La2YSe3 (Fddd, No. 70) was studied in r2SCAN+rVV10, where its cell volume V (Z = 16) equals 2549 Å³.

Within SevenNet-0 (machine-learned potential), GdGaO3 (gadolinium orthogallate) (R3c, No. 161) is found to have a cell volume V (hexagonal axes, 30 atoms) of 353.5 Å³.

Within HISS, Ba2Zn (C2/m) is found to have a cell volume V of 269.0 Å³ and a number of atoms in the cell of 6.

Ta4Ni (I4/m, No. 87) was studied in DFT-PBEsol, where its cell volume V (10 atoms) equals 163.6 Å³.

Within PET-OMat-S (machine-learned potential), HfZr2Fe (P4/mmm, No. 123) is found to have a cell volume V of 77.06 Å³ and a number of formula units Z of 1.

HfRuNiSi2 (I-4m2, No. 119) was studied in rVV10, where its cell volume V (Z = 2) equals 147.5 Å³ and its volume per atom equals 14.75 Å³.

Within PET-MAD-S 1.6 (machine-learned potential), L21 ZrPd2Sn is found to have a cell volume V (16 atoms) of 285.7 Å³.

Within DFT-HSE06, Li2PbTe3 (Imm2, No. 44) is found to have a cell volume V (Z = 2) of 400.7 Å³ and a volume per atom of 33.40 Å³.